Within DD-RSH-CAM, Zr on the Ba site (Zr<sub>Ba</sub>) in BaZrO<sub>3</sub> (barium zirconium oxide) (space group I4/mcm) (remark: further charges may be stable) is found to have a double donor level (1+/2+) above E<sub>v</sub> of 4.66 eV, a double donor level (1+/2+) below E<sub>c</sub> of 1.17 eV, a donor level (0/1+) above E<sub>v</sub> of 5.29 eV and a donor level (0/1+) below E<sub>c</sub> of 0.54 eV.
Within r2SCAN, tetragonal MoNd<sub>2</sub>O<sub>6</sub> (space group I4<sub>1</sub>/acd) is found to have a ΔE<sub>f</sub> of -3.1 eV/atom.
Within r2SCAN, Tl<sub>2</sub>Na<sub>5</sub>O<sub>5</sub> (space group C2/m) is found to have a D(E<sub>F</sub>) with spin-orbit interaction of 0.10 per eV per atom.
Within HSE06, CdMgC<sub>2</sub>N<sub>4</sub> (space group R-3m) (on the lattice of MgZnC2N4) is found to have a computed smallest direct gap of 4.528 eV and an orientationally averaged effective hole mass (harmonic average) of 0.981 m₀.